Simulation summary

SeTe₇V₄ (P3m1) was studied in rev-vdW-DF2, where its conventional cell volume equals 293.5 Å³ and its number of formula units Z equals 1.

N₁₆Pa₁₅Pr (Im3̄m) was studied in DFT (PBEsol), where its unit cell volume (Z = 2) equals 950.4 Å³ and its volume per atom equals 14.85 Å³.